[HSE06 + SOC] tetragonal Sr₃BaSb₂O in I4mm, p-type transport: Seebeck coefficient at 600 K and a carrier concentration of 1e+18 cm⁻³ = 504 μV K⁻¹, Seebeck coefficient at 600 K and a carrier concentration of 1e+19 cm⁻³ = 308 μV K⁻¹, Seebeck coefficient at 600 K and a carrier concentration of 1e+20 cm⁻³ = 130 μV K⁻¹, Seebeck coefficient at 600 K and a carrier concentration of 1e+21 cm⁻³ = 43 μV K⁻¹
[r²SCAN] YAu2GaAl in P4/nmm: free-carrier plasma frequency = 5.48 eV, rms band velocity at the Fermi level = 7.46 ×10⁵ m/s, ρ0λ product = 12.8 ×10⁻¹⁶ Ω m², min. plasma freq. = 4.20 eV, highest plasma frequency ωp in any direction = 6.02 eV, best-axis ρλ = 10.7 ×10⁻¹⁶ Ω m²
[r²SCAN] monoclinic Zr₂Lu₂O₇ in C2/m: Fröhlich coupling constant α for electrons = 1.94, electron-polaron binding energy Eb = 136 meV, polaron mass for electrons = 0.73 mₑ, Fröhlich α (holes) = 4.57, E_bind of the hole polaron = 330 meV, average longitudinal optical (LO) phonon energy = 68 meV
[GGA-PBEsol] hexagonal VBaO₃ in P6₃/mmc (remark: the magnetic order is undecided): maximum local moment m_max = 0.66 Bohr magnetons, volume magnetization μ0M = 0.16 T, abs(P(EF)) = 61 %, energy by which FM order is favored over the best competing order = 0.0 meV per magnetic atom
[r²SCAN] orthorhombic CrBaN₂ in Cmce: C11 = 195 GPa, C12 = 46.0 GPa, C13 = 56.1 GPa, C22 = 121 GPa, C23 = 61.5 GPa, C33 = 181 GPa
[r²SCAN] cubic BiPd₄Sr in F4̄3m: ratio of absorption cross-section to particle volume for a small sphere suspended in water at wavelengths of 400 to 700 nm = 19 μm²/μm³, ratio of absorption cross-section to particle volume for a small sphere suspended in water at wavelengths of 700 to 1350 nm = 5.6 μm²/μm³
[r²SCAN+U] orthorhombic FeNiMg₁₄O₁₆ in Pmmm: E above hull = 9 meV atom⁻¹, mass density = 3.95 g/cm^3
[SOGGA] SrPt3Si2 in P6/mmm, In substituting for Si, 1 in 12: density of electronic states g(E) within roughly 0.4 eV on either side of the Fermi level = 0.484 states/eV per atom
[HSE] monoclinic NiGdO₂ in C2/m: calculated band gap Eg = 2.72 eV
[vdW-DF3-opt1] monoclinic ReMoTiSe₆ in Cm, (010)-plane biaxial strain: -1.2%: density of electronic states g(E) within roughly 0.2 eV on either side of the Fermi level = 0.257 states/eV per atom
[r²SCAN] monoclinic V₅Se₂S₆ in C2/m: E above hull = 5 meV atom⁻¹, E_coh = 4.70 eV/atom, mass density = 4.23 g/cm^3
[MS-B86bl] tetragonal Cu₂ZrNb in P4mm: calculated band gap Eg = 0.00 eV
[r²SCAN] orthorhombic RhScGe (101) in Pnma, Ge-terminated, with Sc beneath: shift of the outer Ge atoms toward the vacuum, relative to the slab midplane = 0.02 angstrom
[r²SCAN+U] monoclinic Ra₂CuP₂O₈ in C2/m: Ra-site Vzz = -11.7 ×10²¹ V/m², radium electric field gradient (EFG) asymmetry parameter = 0.52, Cu-site Vzz = -8.77 ×10²¹ V/m², copper electric field gradient (EFG) asymmetry parameter = 0.03, magnitude of the Cu quadrupole coupling constant = 46.7 MHz, position of the highest-frequency peak in the copper NQR spectrum = 23.3 MHz
[r²SCAN+rVV10] orthorhombic ordered CdTe₀.₇₅Se₀.₂₅ in Pmm2, neutral missing Se atom, Se-rich chemical potentials: E_f = 2.96 eV
[r²SCAN] tetragonal GaCr₄V₅ in P4/mmm: D(EF) = 0.72 per eV per atom
[HSE] tetragonal WVNb in I4mm, cell parameters taken from VCrW: calculated band gap Eg = 0.00 eV
[r²SCAN] orthorhombic Ga₃Y₄Te in Cmcm: atomic volume = 25.2 Å3/atom
[LDA (VWN)] HfTi2C2N in P3m1: density of electronic states g(E) within roughly 0.2 eV on either side of the Fermi level = 0.225 states/eV per atom
[r²SCAN] trigonal IrAlCaO₆ in P3̄1c: C11 = 246 GPa, C12 = 113 GPa, C13 = 69.6 GPa, C33 = 124 GPa, C44 = 47.2 GPa, C15 = 21.2 GPa
[r²SCAN] tetragonal Sn₃Ga₄InBa₂ in P4̄m2: Sn-5p N(EF) per eV per Sn atom = 0.17
[r²SCAN+U and HSE06] manganocolumbite (Nb₂MnO₆): strongest IR peak position = 682 cm^-1, absolute infrared intensity of the most intense band = 1700 km/mol, IR intensity summed over all modes = 11820 km/mol, highest infrared-active longitudinal optical mode frequency = 874 cm^-1
[r²SCAN shifted to the HSE06 gap] Sr2Cu2ZrSe5 in C2/m: calculated optical absorption onset relative to Eg = 0.24 eV, threshold energy for direct absorption of 10 per micrometer = 2.17 eV, absorption coefficient at 589 nm from direct transitions = 5.0 per μm, theoretical maximum power conversion efficiency of a 0.5 μm thick solar cell from direct absorption = 17.8 %
[r²SCAN] orthorhombic MoTi₃Si₂ in Fmm2: density of electronic states g(E) within roughly 0.2 eV on either side of the Fermi level = 0.729 states/eV per atom
[r²SCAN] CsC4O2N2H3S in C2/m: average Bader volume of Cs = 37.7 Å^3, average Bader volume of C = 8.2 Å^3, average Bader volume of O = 17.9 Å^3, average Bader volume of N = 14.5 Å^3, average Bader volume of H = 3.6 Å^3, average Bader volume of S = 34.8 Å^3
[r²SCAN] tetragonal GaPdAgF₆ in P4₂nm: Ag-site Vzz = -1.80 ×10²¹ V/m², silver electric field gradient (EFG) asymmetry parameter = 0.61, Ga-site Vzz = 1.22 ×10²¹ V/m², gallium electric field gradient (EFG) asymmetry parameter = 0.81, magnitude of the Ga quadrupole coupling constant = 5.04 MHz, position of the highest-frequency peak in the gallium NQR spectrum = 2.78 MHz
[HSE06 + SOC] CsCl-type AlRh, p-type transport: Seebeck coefficient at 900 K and a carrier concentration of 1e+18 cm⁻³ = -9 μV K⁻¹, Seebeck coefficient at 900 K and a carrier concentration of 1e+19 cm⁻³ = -9 μV K⁻¹, Seebeck coefficient at 900 K and a carrier concentration of 1e+20 cm⁻³ = -9 μV K⁻¹, Seebeck coefficient at 900 K and a carrier concentration of 1e+21 cm⁻³ = -8 μV K⁻¹
[HSE06 + SOC] 2H-WS₂ in P6₃/mmc: intrinsic S at T = 900 K (DOS scattering model) = 742 μV K⁻¹
[r²SCAN+rVV10] tetragonal Cu₃Ca₄Sb₈ in P4̄m2: unscreened Drude plasma energy = 4.44 eV, minimum unscreened plasma energy over polarizations = 1.76 eV, energy of the lowest plasmon mode = 2.76 eV, transparency window width above the plasmon energy = 0.00 eV, negative of the ratio of the real to the imaginary part of the permittivity at 633 nm = 1.1, solar absorptance of an opaque sample = 36 %
[r²SCAN] GaAsO4 in C2/m: calculated band gap Eg = 1.94 eV
[r²SCAN+rVV10] 1L-PbO/1L-PtSe₂: Eb = 13.5 meV Å⁻², vertical distance between the layers = 3.50 angstrom, dipole-induced potential step at the interface = -0.460 eV
[r²SCAN] SrAuAl in P213: intraband plasma frequency Ωp = 2.6 eV, ⟨v_F²⟩^(1/2) = 0.55 ×10⁶ m/s, total DOS at the Fermi level (both spins) = 0.22 per eV per atom, electron–phonon coupling constant λ = 0.18, transport electron-phonon coupling constant = 0.18, phonon energy at which the cumulative transport electron-phonon coupling reaches half its total = 10 meV